With DFT-r2SCAN, we obtain for Y13In2 (P-1) a hull distance of 54 meV atom⁻¹, a cohesive energy per atom of 4.04 eV atom⁻¹, a D(EF) of 0.81 per eV per atom, a γ_bare of 28.5 mJ/(mol K²) and a calculated density of 4.85 g/cm³.

With DFT-r2SCAN, we obtain for Zn11Ga17Al (Cm, No. 8) a hull distance of 100 meV atom⁻¹, a cohesive energy per atom of 2.25 eV atom⁻¹, a D(EF) of 0.30 per eV per atom, a γ_bare of 20.6 mJ/(mol K²) and a calculated density of 6.61 g/cm³.

With DFT-r2SCAN, we obtain for CaAu8In3 (R3m, No. 160) a hull distance of 115 meV atom⁻¹, a cohesive energy per atom of 3.31 eV atom⁻¹, a D(EF) of 0.50 per eV per atom, a γ_bare of 14.0 mJ/(mol K²), a calculated density of 13.24 g/cm³ and a formation energy with SOC of -0.257 eV atom⁻¹.

Calculations on Pb2AuNpO8 (C2/m, No. 12) with DFT-r2SCAN yield a hull distance of 85 meV atom⁻¹, a cohesive energy per atom of 4.48 eV atom⁻¹, a D(EF) of 0.16 per eV per atom, a γ_bare of 4.6 mJ/(mol K²), a calculated density of 9.23 g/cm³ and a formation energy with SOC of -1.445 eV atom⁻¹.

Calculations on Ba2SrGeO (P4/mmm, No. 123) with r2SCAN+rVV10 yield a hull distance of 78 meV atom⁻¹, a cohesive energy per atom of 4.20 eV atom⁻¹, a D(EF) of 0.018 per eV per atom, a γ_bare of 0.20 mJ/(mol K²) and a calculated density of 5.18 g/cm³.

With DFT-r2SCAN, we obtain for Ba3Pd4Sn2 (C2/m, No. 12) a hull distance of 80 meV atom⁻¹, a cohesive energy per atom of 3.92 eV atom⁻¹, a D(EF) of 0.57 per eV per atom, a γ_bare of 12.06 mJ/(mol K²), a calculated density of 6.86 g/cm³ and a formation energy with SOC of -0.686 eV atom⁻¹.

Calculations on Ni2RhGe (P2_1, No. 4) with DFT-r2SCAN yield a hull distance of 71 meV atom⁻¹, a cohesive energy per atom of 4.90 eV atom⁻¹, a D(EF) of 0.83 per eV per atom, a γ_bare of 7.84 mJ/(mol K²) and a calculated density of 10.06 g/cm³.

With DFT-r2SCAN, we obtain for Ce2PuTaN5 (Cmc2_1, No. 36) a hull distance of 70 meV atom⁻¹, a cohesive energy per atom of 6.31 eV atom⁻¹, a D(EF) of 0.34 per eV per atom, a γ_bare of 7.11 mJ/(mol K²), a calculated density of 9.81 g/cm³ and a formation energy with SOC of -1.542 eV atom⁻¹.

With r2SCAN+rVV10, we obtain for Y8MgS4 (I4/m) a hull distance of 55 meV atom⁻¹, a cohesive energy per atom of 5.15 eV atom⁻¹, a D(EF) of 0.61 per eV per atom, a γ_bare of 18.6 mJ/(mol K²) and a calculated density of 4.30 g/cm³.

Calculations on MnRh6In5 (Cmmm, No. 65) with DFT-r2SCAN yield a hull distance of 0.0 meV atom⁻¹, a cohesive energy per atom of 4.52 eV atom⁻¹, a D(EF) of 0.23 per eV per atom, a γ_bare of 6.6 mJ/(mol K²) and a calculated density of 10.74 g/cm³.

Calculations on NbPt9Sn2 (P4/mmm) with DFT-r2SCAN yield a hull distance of 20 meV atom⁻¹, a cohesive energy per atom of 5.82 eV atom⁻¹, a D(EF) of 0.40 per eV per atom, a γ_bare of 11.3 mJ/(mol K²), a calculated density of 17.89 g/cm³ and a formation energy with SOC of -0.450 eV atom⁻¹.

With r2SCAN+rVV10, we obtain for CuICl2 (P-1, No. 2) a hull distance of 34 meV atom⁻¹, a cohesive energy per atom of 2.62 eV atom⁻¹, a D(EF) of 0.018 per eV per atom, a γ_bare of 0.16 mJ/(mol K²), a calculated density of 3.99 g/cm³ and a formation energy with SOC of -0.572 eV atom⁻¹.